formula  space group  system  method  result
tetragonal LaYS2F2  P4mm  electrons  HSE06 + spin-orbit coupling  S (600 K, doping 1e+18 cm⁻³) -483 μV/K; S (600 K, doping 1e+19 cm⁻³) -288 μV/K; S (600 K, doping 1e+20 cm⁻³) -117 μV/K
triclinic Sr3Si2B6O16  P-1  electrons  HSE06 + spin-orbit coupling  S (600 K, doping 1e+18 cm⁻³) -500 μV/K; S (600 K, doping 1e+19 cm⁻³) -305 μV/K; S (600 K, doping 1e+20 cm⁻³) -130 μV/K; S (600 K, doping 1e+21 cm⁻³) -57 μV/K